Computed values

r²SCAN run on KIO₃ (space group Pmn2₁) finished: direction-averaged optical dielectric constant = 3.430, direction-averaged n(0) = 1.852 [expt.: KIO3 (P1): refractive index 1.8343 (at 589 nm, greatest principal value)]
HLE16 run on AlIn₂AgF₆ (space group Fm-3m) finished: direction-averaged optical dielectric constant = 2.695, direction-averaged n(0) = 1.642, ne − no = 0.000
GGA-PBEsol run on Sc₃K₃Te₅Se (space group Cm) finished: direction-averaged optical dielectric constant = 8.259, direction-averaged n(0) = 2.874
EV93 run on TiKFrCl₆ (space group F-43m) finished: direction-averaged optical dielectric constant = 3.006, direction-averaged n(0) = 1.734, ne − no = 0.000